Computed values

[HSE06 hybrid DFT] PbTi2O5 (Pmmn): calculated width of the largest electronic gap close to EF = 4.067 eV, calculated energy gap between occupied and unoccupied states = 4.067 eV